Computed values

DFT (r2SCAN) gives Tm5SiS5 (space group C2/m) a density ρ of 6.90 g/cm³, an energy relative to competing phases of -14 meV/atom and an electronic density of states at the Fermi level N(E_F) of 0.17 per eV per atom.
DFT (r2SCAN) predicts that rhombohedral CsIBr6 (space group #166) has a density ρ of 4.018 g/cm³, a mean nearest-neighbour (NN) spacing of 2.820 Å, a lattice constant a of 10.71 Å, a c of 9.231 Å and an average distance from the Br site to its first coordination shell of 2.690 Å.
DFT (r2SCAN) gives monoclinic RbLi2PSeS3 (space group #8) a density ρ of 2.711 g/cm³, a mean nearest-neighbour (NN) spacing of 2.341 Å, a lattice constant a of 8.400 Å, a unit-cell parameter b of 9.345 Å, a c of 6.269 Å and a β angle of the conventional unit cell of 130.5 °.
r2SCAN+rVV10 gives rhombohedral Sn3Co4YSb9 (space group #146) a density ρ of 7.91 g/cm³, an energy relative to competing phases of 44 meV/atom and an energy of cohesion of 3.74 eV/atom.
r2SCAN+U gives TiTaVO6 (space group Pc) a density ρ of 6.45 g/cm³ and an energy relative to competing phases of 26 meV/atom.
DFT (r2SCAN) predicts that triclinic FeMg3O6 (space group #1) has a density ρ of 3.64 g/cm³, an energy relative to competing phases of 125 meV/atom and an energy of cohesion of 4.79 eV/atom.
DFT (r2SCAN) gives 2H-LiTaS2 (space group P63/mmc) a density ρ of 6.66 g/cm³ and an energy relative to competing phases of -49 meV/atom.
optB86b-vdW predicts that orthorhombic SnGeSeS (space group #26) has a density ρ of 5.24 g/cm³ and an energy relative to competing phases of 30 meV/atom.
DFT (r2SCAN) gives hexagonal Be3Pd2B (space group #194) a density ρ of 7.26 g/cm³, an energy relative to competing phases of 184 meV/atom, an energy of cohesion of 4.54 eV/atom and an electronic density of states at the Fermi level N(E_F) of 0.33 per eV per atom.
hybrid DFT (HSE06) predicts that cubic Nb2RbCsN4 (space group #216) has a density ρ of 4.428 g/cm³, a mean nearest-neighbour (NN) spacing of 2.351 Å, a lattice constant a of 8.838 Å and an average nearest-neighbor distance around Nb (CN = 4) of 1.914 Å.
r2SCAN+rVV10 predicts that cubic BiCu2 (space group #225) has a density ρ of 9.48 g/cm³, an energy of cohesion of 3.20 eV/atom and an electronic density of states at the Fermi level N(E_F) of 0.351 per eV per atom.
DFT (r2SCAN) gives tetragonal Rh7ScCa2As3 (space group #119) a density ρ of 7.91 g/cm³.
rev-vdW-DF2 predicts that rhombohedral Ga2Sm2Te (space group #166) has a density ρ of 7.49 g/cm³, an energy relative to competing phases of -61 meV/atom and an electronic density of states at the Fermi level N(E_F) of 0.21 per eV per atom.
r2SCAN+rVV10 predicts that amorphous (Sn0.78Ge0.22)O2 (remark: a learned potential made the glass) has a density ρ of 6.16 g/cm³.
DFT (PBEsol) gives rhombohedral magnesium silicon nitride (space group #166) a density ρ of 3.96 g/cm³ and an energy relative to competing phases of 214 meV/atom. As measured, MgSiN2 (Pna21) has a density of 3.12 g/cm³ (X-ray density, X-ray powder diffraction).
DFT (r2SCAN) predicts that Zr2WAl (space group P4/mmm) has a density ρ of 8.519 g/cm³, a mean nearest-neighbour (NN) spacing of 2.905 Å, a lattice constant a of 3.448 Å, a c of 6.448 Å and a mean distance between the zirconium site and the 14 closest atoms of 3.116 Å.